Simulation summary

According to DFT-r2SCAN, Ba2MgAg6In (C2/m) has an average QTAIM charge of Ba of 1.31 e, an average QTAIM charge of Mg of 1.36 e, an average QTAIM charge of Ag of -0.65 e and an average QTAIM charge of In of -0.06 e.